## trigonal CaMgVI6 (P312)
r2SCAN+D3(BJ)-ATM results
unit cell volume: 325.1 Å³
number of formula units Z: 1
volume per atom: 36.12 Å³